DFT results

At the r²SCAN+rVV10 level, AgTlAt2 [#140] shows an Ag 4d electron count per atom (filled states) of 9.9, a centroid of the occupied Ag 4d PDOS (E_VBM = 0) of -3.06 eV, a Tl 6s electron count per atom (filled states) of 1.9, a centroid of the occupied Tl 6s PDOS (E_VBM = 0) of -4.70 eV, a Tl 6p electron count per atom (filled states) of 1.0 and a centroid of the occupied Tl 6p PDOS (E_VBM = 0) of -3.70 eV. According to MACE-MPA-0 (machine-learned potential), ordered Mg0.75Cd0.125Zn0.125O [#12] has an enthalpy of formation of -2.4 eV atom⁻¹. At the r²SCAN+rVV10 shifted to the HSE06 gap level, Pb2(AsF6)(HF2)F2 [P-1] shows a photon energy at which the direct absorption coefficient reaches 1 μm⁻¹ of 6.32 eV, a calculated onset–gap separation (E_onset − E_gap) of 0.20 eV, a photon energy at which the direct absorption coefficient reaches 10 μm⁻¹ of 6.42 eV, an α at 589 nm (direct transitions only) of 0.00 per μm and an ideal PCE at 0.5 μm absorber thickness (direct transitions only) of 0.0 %. According to DFT-HSE06, C in an interstitial position (C_i) in a-Zr33.33O66.67 (at.%) (remark: this method failed its lab check; a learned potential made the glass) has a site-to-site standard deviation of the ε(+2/-4) transition level relative to the valence band maximum of 0.21 eV.